compound, space group, functional, result
RaSrGa4O8, "Imm2, #44", r2SCAN, Bader volume averaged over Ra sites 28.8 Å3; Bader volume averaged over Sr sites 16.8 Å3; Bader volume averaged over Ga sites 8.9 Å3; Bader volume averaged over O sites 16.0 Å3
MoMn2GaN, P4/mmm, r2SCAN, Bader volume averaged over Mo sites 15.4 Å3; Bader volume averaged over Mn sites 11.3 Å3; Bader volume averaged over Ga sites 16.5 Å3; Bader volume averaged over N sites 8.9 Å3
Mn(BH4)2 (manganese borohydride), "I4_1/acd, #142", r2SCAN, Bader volume averaged over Mn sites 12.0 Å3; Bader volume averaged over B sites 3.6 Å3; Bader volume averaged over H sites 8.8 Å3
Sr2Pd4Al3, "Cmce, #64", r2SCAN, Bader volume averaged over Sr sites 17.6 Å3; Bader volume averaged over Pd sites 26.4 Å3; Bader volume averaged over Al sites 11.2 Å3
Y2Pd3PtAl4, "P-4m2, #115", r2SCAN, Bader volume averaged over Y sites 16.0 Å3; Bader volume averaged over Pd sites 29.4 Å3; Bader volume averaged over Pt sites 28.9 Å3; Bader volume averaged over Al sites 8.6 Å3
Y3Pd4Sn, "Pm, #6", r2SCAN, Bader volume averaged over Y sites 15.8 Å3; Bader volume averaged over Pd sites 24.7 Å3; Bader volume averaged over Sn sites 23.0 Å3
Sr2BiSnSe5, "Cmc2_1, #36", r²SCAN+rVV10, Bader volume averaged over Sr sites 20.3 Å3; Bader volume averaged over Bi sites 24.6 Å3; Bader volume averaged over Sn sites 21.4 Å3; Bader volume averaged over Se sites 34.4 Å3
Eu3GaP3, Cmce, r²SCAN+rVV10, Bader volume averaged over Eu sites 20.8 Å3; Bader volume averaged over Ga sites 13.3 Å3; Bader volume averaged over P sites 31.4 Å3
C19H10AuClF4NPS, "P-1, #2", r²SCAN+rVV10, Bader volume averaged over Cl sites 33.6 Å3; Bader volume averaged over F sites 15.6 Å3
LaNiPdSbAs, "P4/nmm, #129", r2SCAN, Bader volume averaged over La sites 21.6 Å3; Bader volume averaged over Ni sites 13.6 Å3; Bader volume averaged over Pd sites 20.0 Å3; Bader volume averaged over Sb sites 24.3 Å3; Bader volume averaged over As sites 19.9 Å3
Mg3MnSe4, "Pmn2_1, #31", r²SCAN+rVV10, Bader volume averaged over Mg sites 6.8 Å3; Bader volume averaged over Mn sites 15.4 Å3; Bader volume averaged over Se sites 42.7 Å3
RbNaIn2Br8, "I-4m2, #119", r²SCAN+rVV10, Bader volume averaged over Rb sites 27.0 Å3; Bader volume averaged over Na sites 11.3 Å3; Bader volume averaged over In sites 19.2 Å3; Bader volume averaged over Br sites 43.8 Å3
BaIr2P2, "P3_221, #154", r2SCAN, Bader volume averaged over Ba sites 23.4 Å3; Bader volume averaged over Ir sites 21.0 Å3; Bader volume averaged over P sites 16.3 Å3
BaCr6S8, "R-3, #148", r2SCAN, Bader volume averaged over Ba sites 26.3 Å3; Bader volume averaged over Cr sites 10.8 Å3; Bader volume averaged over S sites 25.3 Å3
skutterudite PrFe4As12, -, r2SCAN, Bader volume averaged over Pr sites 18.7 Å3; Bader volume averaged over Fe sites 11.2 Å3; Bader volume averaged over As sites 18.6 Å3
BaSr2Mg3, "P4/mmm, #123", r2SCAN, Bader volume averaged over Ba sites 36.2 Å3; Bader volume averaged over Sr sites 26.0 Å3; Bader volume averaged over Mg sites 47.7 Å3
orthorhombic WO2, Pnma, r²SCAN+U, Bader volume averaged over W sites 10.2 Å3; Bader volume averaged over O sites 11.3 Å3
Y4GaS2, "Cmcm, #63", r2SCAN, Bader volume averaged over Y sites 18.4 Å3; Bader volume averaged over Ga sites 39.0 Å3; Bader volume averaged over S sites 27.2 Å3
Ba2Au, Fm-3m, r2SCAN, Bader volume averaged over Ba sites 36.0 Å3; Bader volume averaged over Au sites 52.7 Å3
Ni12SnB5, "Immm, #71", r2SCAN, Bader volume averaged over Ni sites 10.3 Å3; Bader volume averaged over Sn sites 14.6 Å3; Bader volume averaged over B sites 7.0 Å3
ZrPtAl2, Cmcm, r2SCAN, Bader volume averaged over Zr sites 15.2 Å3; Bader volume averaged over Pt sites 32.5 Å3; Bader volume averaged over Al sites 10.3 Å3
CuAlTe2 (copper aluminum ditelluride), "Pm, #6", r²SCAN+rVV10, Bader volume averaged over Cu sites 15.7 Å3; Bader volume averaged over Al sites 7.5 Å3; Bader volume averaged over Te sites 41.1 Å3
Li3Ni4Ge4, "I-43m, #217", r2SCAN, Bader volume averaged over Li sites 4.1 Å3; Bader volume averaged over Ni sites 16.0 Å3; Bader volume averaged over Ge sites 24.4 Å3
Y2IrAg, "P4/mmm, #123", r2SCAN, Bader volume averaged over Y sites 15.3 Å3; Bader volume averaged over Ir sites 28.8 Å3; Bader volume averaged over Ag sites 28.1 Å3
Sc3Ni2CuAl3, "P-62m, #189", r2SCAN, Bader volume averaged over Sc sites 11.0 Å3; Bader volume averaged over Ni sites 22.4 Å3; Bader volume averaged over Cu sites 24.6 Å3; Bader volume averaged over Al sites 13.7 Å3
Ti3Ni2Ru, "P4/mmm, #123", r2SCAN, Bader volume averaged over Ti sites 9.8 Å3; Bader volume averaged over Ni sites 16.5 Å3; Bader volume averaged over Ru sites 19.9 Å3
Cr2TiO4, I41/amd, r²SCAN+U, Bader volume averaged over Cr sites 10.9 Å3; Bader volume averaged over Ti sites 8.4 Å3; Bader volume averaged over O sites 14.0 Å3
C14H10N6, "P-1, #2", r²SCAN+rVV10, Bader volume averaged over C sites 10.1 Å3; Bader volume averaged over H sites 6.3 Å3; Bader volume averaged over N sites 14.7 Å3
Nb2CTeSe, P3m1, r²SCAN+rVV10, Bader volume averaged over Nb sites 12.5 Å3; Bader volume averaged over C sites 12.4 Å3; Bader volume averaged over Te sites 29.4 Å3; Bader volume averaged over Se sites 25.8 Å3
YW2Si2, "I4/mmm, #139", r2SCAN, Bader volume averaged over Y sites 14.9 Å3; Bader volume averaged over W sites 18.1 Å3; Bader volume averaged over Si sites 18.3 Å3
YNiCuGa2, I-4m2, r2SCAN, Bader volume averaged over Y sites 15.8 Å3; Bader volume averaged over Ni sites 15.9 Å3; Bader volume averaged over Cu sites 15.5 Å3; Bader volume averaged over Ga sites 17.7 Å3
LaFeAl9, "P6_3/mmc, #194", r2SCAN, Bader volume averaged over La sites 23.4 Å3; Bader volume averaged over Fe sites 32.8 Å3; Bader volume averaged over Al sites 15.1 Å3